Calculated properties

compound; symmetry; theory; E_f [eV atom⁻¹]
SnPdSe4; P21/c; SCAN+rVV10; -0.20
Al6Au3La2; P-62m; DFT-r2SCAN; -0.68
PtNi3; Pnma; DFT-r2SCAN; -0.06
Fe3Ni2Te3; Cmcm; DFT-r2SCAN; 0.14